Calculated properties

crystal & symmetry & functional & result \\
\hline
CaRu$_2$Al$_{10}$ & Cmcm & r²SCAN & energy above hull 0.0 meV/atom; cohesive energy 4.39 eV/atom; states at Fermi level 0.31 per eV per atom; unenhanced Sommerfeld coefficient 9.4 mJ/(mol K²); density 4.03 g/cm³ \\
Mo4TaN4 & I4/m & PBEsol+DMFT & electronic heat capacity coefficient γ 7.389 mJ/(mol K²) \\